DFT results

compound  symmetry  theory  remark  result
Mn2FeGa  P4/mmm  r2SCAN  -  conventional cell volume 53.16 Å³; number of formula units Z 1
RbAuI3  C2/m  RPBE  it relaxed far from the starting structure  conventional cell volume (Z = 4) 1121 Å³; volume per atom 56.06 Å³
Ag2Ni2Cd3Sn3  Pm  PBE  -  conventional cell volume 205.5 Å³; number of atoms in the cell 10
Rb3Cu5Se5  C2221  PBEsol  -  conventional cell volume 1532 Å³; number of atoms in the cell 52
RuNi5Cu4  P4/mmm  PBEsol  -  conventional cell volume (Z = 1) 110.6 Å³
La2I2Br  R-3m  r2SCAN+rVV10  -  conventional cell volume (hexagonal axes, Z = 3) 535.9 Å³; volume per atom 35.73 Å³
SrCdAs2O7  P-1  PBEsol  -  conventional cell volume (22 atoms) 301.2 Å³
In2Au2SbAs2P  Pmm2  PBE  -  conventional cell volume 217.4 Å³; number of formula units Z 1
U3BN3  P2/m  r2SCAN  -  conventional cell volume 93.94 Å³; number of atoms in the cell 7
Dy4MgBi5  P-3m1  r2SCAN  -  conventional cell volume 307.9 Å³; number of formula units Z 1
HgZn2Se3  Imm2  PBEsol  -  conventional cell volume 292.4 Å³; number of formula units Z 2; volume per atom 24.37 Å³
Pb2ScNbO6  R-3  PBEsol  -  conventional cell volume (hexagonal axes) 395.1 Å³; number of formula units Z 3
Cu  -  RPBE  -  conventional cell volume (4 atoms) 49.51 Å³; volume per atom 12.38 Å³
SrPtCl6  R-3m  rVV10  -  conventional cell volume (hexagonal axes) 607.0 Å³; number of atoms in the cell 24; volume per atom 25.29 Å³
TiNbCu3Al3  P4mm  AM05  -  conventional cell volume 115.0 Å³; number of formula units Z 1
ZnGa2ZrN4  I-4  r2SCAN  -  conventional cell volume 199.6 Å³; number of atoms in the cell 16; volume per atom 12.47 Å³
Hf4GeSi  I422  PBEsol  -  conventional cell volume 222.7 Å³; number of formula units Z 2
CdSe  P63mc  r2SCAN+D4  -  conventional cell volume (Z = 10) 570.6 Å³
LaGaCO  R-3m  r2SCAN  -  conventional cell volume (hexagonal axes, 24 atoms) 376.0 Å³
MoNi5  Cmmm  PBEsol  -  conventional cell volume 133.6 Å³; number of formula units Z 2
Na2In  I4/mcm  optB88-vdW  -  conventional cell volume (12 atoms) 380.5 Å³; volume per atom 31.71 Å³
half-Heusler TiCoSn  -  LAK  -  conventional cell volume (12 atoms) 224.6 Å³
Ge2N2O  Imm2  MACE-MPA-0 (machine-learned potential)  -  conventional cell volume (Z = 2) 141.2 Å³
anti-PbCl2-type Rb2Te  -  HSE06  -  conventional cell volume 563.8 Å³; number of atoms in the cell 12; volume per atom 46.99 Å³